PtPd4Cu4 (I4/mmm), (110) surface, 11.4 Å film
functional: HSE
density of states within about 0.2 eV of the Fermi level: 0.340 states/eV per atom

Ag2Pt (No. 164)
functional: the RPA on formation and cohesion (on r2SCAN's orbitals)
cohesive energy by the RPA: 3.70 eV per atom
formation energy by the RPA: -0.008 eV per atom

CdI2-type MgI2 (P-3m1), at 300 K
functional: r2SCAN+rVV10
median free path (heat carriers): 17 nm
median speed (heat carriers): 1.6 km/s
median lifetime (heat carriers): 10 ps

Pt (111)/MgIn2S4 (100), fit 2
functional: r2SCAN+rVV10 with HSE06 band edges
remark: this method failed a lab check: a barrier's change between two metals on one substrate
electron barrier: 0.464 eV
hole barrier: 2.26 eV

Ca2P2S6 (P21/c), P vacancy
functional: r2SCAN with HSE06 band edges
zero phonon line (hole capture at charge -1): 2.19 eV
relaxation energy (hole capture at charge -1): 0.76 eV
emission peak if radiative (hole capture at charge -1): 1.42 eV
emission width at 300 K (hole capture at charge -1): 0.48 eV

SnTi4P2S (No. 187)
functional: r²SCAN
quadrupole coupling size (S): 0.505 MHz
highest NQR line (S): 0.253 MHz

MgY/ZnO (0001)
functional: r²SCAN
interface energy: -8.84 J/m²

CuLa2KS4 (No. 63)
functional: r2SCAN+rVV10
hole mass (along a): 0.99 m_e
hole mass (along c): 3.8 m_e
hole mass (along b): 16 m_e